DFT results

[r²SCAN+rVV10] AgNSr2 (R-3m, No. 166): incompressibility = 42 GPa